Computed values

[isotropic Eliashberg theory in r²SCAN] TiVN (P4/nmm): superconducting temperature by isotropic Eliashberg theory = 0.1 K